Task: estimate the HSE06 with spin–orbit coupling result for holes in AgAlTeS (I212121).
Answer: (S²σ/τ)_max at T = 300 K subject to abs(S) ≥ 100 μV/K 19 ×10¹⁰ W/(m K² s)